MgF2(100)/trigonal SiO2(10-11) interface, fit 3 / r²SCAN+rVV10 with HSE06 band edges / VBO (MgF2 relative to SiO2) -1.29 eV / CBO (MgF2 relative to SiO2) 0.477 eV
BAs(110)/Si(111) interface / r²SCAN+rVV10 with HSE06 band edges / VBO (BAs relative to Si) -0.15 eV / CBO (BAs relative to Si) 0.49 eV